Simulation summary

Q: What does r²SCAN+rVV10 give for RbSrMgI5 (space group C2/c)?
A: The mean Bader basin volume (Rb) is 31.9 Å³, the mean Bader basin volume (Sr) is 20.6 Å³, the mean Bader basin volume (Mg) is 7.2 Å³ and the mean Bader basin volume (I) is 60.2 Å³.

Q: What does r²SCAN give for Y2Cu4Ge3Si (space group P-4m2)?
A: The mean Bader basin volume (Y) is 15.5 Å³, the mean Bader basin volume (Cu) is 14.6 Å³, the mean Bader basin volume (Ge) is 19.3 Å³ and the mean Bader basin volume (Si) is 17.4 Å³.

Task: estimate the r²SCAN result for rubidium chromium oxide (Rb2Cr2O7) (space group C2/c, #15).
Answer: mean Bader basin volume (Rb) 25.8 Å³, mean Bader basin volume (Cr) 7.4 Å³ and mean Bader basin volume (O) 18.3 Å³

Task: estimate the r²SCAN result for Ca2Co3Ge5 (space group C2/c).
Answer: mean Bader basin volume (Ca) 12.7 Å³, mean Bader basin volume (Co) 14.5 Å³ and mean Bader basin volume (Ge) 18.9 Å³